compound & symmetry & system & functional & remark & result & experimental value \\
\hline
Ba$_{2}$Cu$_{2}$ZrS$_{5}$ & C2/m, no. 12 & - & r2SCAN & - & C46 6.2 GPa & - \\
C14H14ClN & P-1 & - & r2SCAN+rVV10 & - & N-site V$_{zz}$ -9.30 ×10²¹ V/m²; N-site field-gradient asymmetry parameter 0.22; magnitude of the N quadrupole coupling constant 4.59 MHz; highest-frequency N NQR line 3.70 MHz; Cl-site V$_{zz}$ 34.5 ×10²¹ V/m²; Cl-site field-gradient asymmetry parameter 0.17 & - \\
Ba3SSe2 & P-3m1 & - & PBEsol & - & low-frequency dielectric constant 14 & - \\
Bi$_{3}$Te$_{2}$S & P-3m1, no. 164 & - & B3LYP & doubtful & computed widest DOS gap near the Fermi level E$_{F}$ 0.232 eV; computed energy gap between occupied and unoccupied states 0.232 eV & - \\
ordered Sn$_{0.5}$Ge$_{0.5}$O$_{2}$ & I-4m2, no. 119 & at p = 20 GPa & DSH & - & computed direct band gap 6.342 eV & - \\
TaNb$_{6}$Zn & Amm2, no. 38 & - & r2SCAN & - & density of states at the Fermi level with spin-orbit coupling 1.06 per eV per atom; cohesive energy E$_{c}$ including the spin-orbit interaction 5.89 eV per atom & - \\
CaPdGa$_{4}$ & Cmcm, no. 63 & - & r2SCAN & - & minimum palladium–gallium bond distance d$_{min}$ 2.47 angstrom; closest Ga–Ga contact distance 2.66 angstrom; minimum calcium–gallium bond distance d$_{min}$ 2.91 angstrom & - \\
Ni3Au3Ag2 & Fmm2 & - & HISS & doubtful: the cell isn't fully relaxed & average volume per atom 16 A^3/atom & - \\
L12 Mn$_{3}$Ir & - & tungsten dissolved at low concentration & r2SCAN & it replaces Mn; with a chemical potential of -0.23 eV for the replaced atom & ΔH$_{sol}$ (elemental solute reference) 0.87 eV & - \\
CdIn2SnAs4 & I-42m & at 600 K & r2SCAN+rVV10 & - & third-order anharmonic force in classically sampled thermal configurations as a percent of the harmonic force 26; percent of heat-carrying phonon scattering due to four-phonon processes 34; tunnelling contribution as a percentage of thermal conductivity 3 & - \\
Mg$_{5}$Ti$_{13}$O$_{30}$ & Cm, no. 8 & - & r2SCAN+U & - & electron effective mass 9.10 m_0 & - \\
LiFeMoO4Cl & P21/m & - & r2SCAN+U & - & separation of the two highest valence bands in the VBM spin channel 0.00 eV & - \\
luzonite Ga$_{0.75}$Al$_{0.25}$As & P-43m, no. 215 & - & r2SCAN shifted to the HSE06 gap & - & 589 nm absorption coefficient due to k-conserving transitions 3.5 per μm; ideal solar cell efficiency η (thickness L = 0.5 μm, direct absorption) 27.0 % & - \\
ZnGa$_{2}$Al$_{4}$ & R-3m, no. 166 & - & r2SCAN & - & interband imaginary permittivity ε″ at 0.5 eV 184; interband imaginary permittivity ε″ at 0.75 eV 122; interband imaginary permittivity ε″ at 1 eV 62; interband imaginary permittivity ε″ at 1.25 eV 45; interband imaginary permittivity ε″ at 1.5 eV 39; interband imaginary permittivity ε″ at 2 eV 23 & - \\
alpha-SrSiO$_{3}$ & C2/c, no. 15 & - & HSE06 & - & ΔH$_{f}$ -3.1 eV per atom & formation enthalpy = -1633.9 kJ/mol (298 K) \\
AcH(CN2) & P21/m & - & r2SCAN & - & E above hull 0.0 meV atom⁻¹; cohesive energy 5.50 eV per atom; density 6.16 g/cm³; formation energy per atom including spin-orbit coupling -0.888 eV per atom & - \\
Rb$_{2}$AgNbS$_{4}$ & Fddd, no. 70 & - & r2SCAN+rVV10 & - & magnitude of the S quadrupole coupling constant 7.98 MHz; highest-frequency S NQR line 4.07 MHz & - \\
alpha-BaZn$_{2}$As$_{2}$ & - & n-type conduction & r2SCAN + SOC & The undoped crystal's own electrons and holes change the coefficient by 10 μV/K or more up to 10¹⁸ per cm³ at 600 K and up to 10¹⁹ at 900 K, and the second set's often at heavier doping and lower temperature too. Those values hang on the gap, and on giving electrons and holes the same relaxation time. r2SCAN usually makes a gap too narrow. HSE06 gives these bands a gap of 0.72 eV & maximum power factor divided by relaxation time at 600 K with a Seebeck coefficient magnitude of at least 100 μV/K 13 ×10¹⁰ W/(m K² s) & - \\
orthorhombic Cr$_{2}$Mo$_{3}$O$_{12}$ & - & - & r2SCAN+U and HSE06 & - & frequency of the highest polar LO mode 1013 cm^-1 & - \\
ScRh$_{3}$B$_{4}$ & P6$_{3}$/m, no. 176 & - & r2SCAN & - & plasma frequency 1.79 eV; Fermi velocity v$_{F}$ (rms) 3.32 ×10⁵ m/s; figure of merit ρ$_{0λ}$ 57.5 ×10⁻¹⁶ Ω m²; plasma frequency along the direction where it is lowest 1.42 eV; maximum Drude plasma frequency 2.36 eV; ρλ product along the best axis 36.4 ×10⁻¹⁶ Ω m² & - \\
Au$_{8}$In$_{2}$Al$_{3}$ & Cmmm, no. 65 & - & r2SCAN & - & ΔH$_{f}$ -0.2 eV per atom & - \\
HfTiSnC & P-6m2, no. 187 & - & r2SCAN & - & density of states at the Fermi level with spin-orbit coupling 0.41 per eV per atom & - \\
GaP (110) with a CaS (100) overlayer & - & - & r2SCAN+rVV10 & - & interface separation energy 0.340 J/m^2; smallest cross-interface atomic separation 2.48 angstrom; dipole potential step across the interface -1.23 eV & - \\
perovskite SrHfS$_{3}$ & - & - & r2SCAN shifted to the HSE06 gap & - & long-wavelength limit of the optical refractive index n$_{∞}$ 2.65; high-frequency dielectric constant 7.03; refractive index at a wavelength of 589 nm 2.99; static electronic birefringence 0.041; birefringence Δn at 589 nm 0.059; photon energy hν at the 1 per micron onset of direct absorption 2.38 eV & - \\
SrRh$_{2}$P$_{2}$ & I4/mmm, no. 139 & - & LDA & - & lowest zone-center optical phonon frequency (negative if imaginary) 100.9 cm^-1 & - \\
LaPtGeSi & Cmcm, no. 63 & - & r2SCAN & - & density of states at the Fermi level with spin-orbit coupling 0.32 per eV per atom & - \\
ordered Ca$_{3}$Sb$_{0.5}$As$_{1.5}$ & Cmc2$_{1}$, no. 36 & - & r2SCAN+rVV10 shifted to the HSE06 gap & - & computed E$_{onset}$ − E$_{g}$ 0.13 eV; photon energy hν at the 10 per micron onset of direct absorption 1.93 eV; 589 nm absorption coefficient due to k-conserving transitions 16 per μm; ideal solar cell efficiency η (thickness L = 0.5 μm, direct absorption) 29.0 % & - \\
wurtzite-derived Zn$_{3}$MoN$_{4}$ & - & biaxially strained by -3% in the (001) plane, cell otherwise fixed & r2SCAN0 & - & computed band gap 4.3 eV & - \\
HfPdCu(110) slab & I4mm, no. 107 & 9.5 Å thick film & BEEF-vdW & - & work function φ 4.4 eV & - \\
Ga$_{2}$Se$_{5}$ & C2/m, no. 12 & - & r2SCAN+rVV10 & - & ΔH$_{f}$ -0.5 eV per atom & - \\
LiBeAsO4 & I-4 & - & r2SCAN & - & minimum beryllium–oxygen bond distance d$_{min}$ 1.62 angstrom; minimum arsenic–oxygen bond distance d$_{min}$ 1.69 angstrom; minimum lithium–oxygen bond distance d$_{min}$ 2.03 angstrom & - \\
RbTl$_{2}$PuF$_{6}$ & P2$_{1}$/c, no. 14 & - & r2SCAN+U & - & minimum plutonium–fluorine bond distance d$_{min}$ 2.29 angstrom; minimum thallium–fluorine bond distance d$_{min}$ 2.69 angstrom; minimum rubidium–fluorine bond distance d$_{min}$ 2.77 angstrom & - \\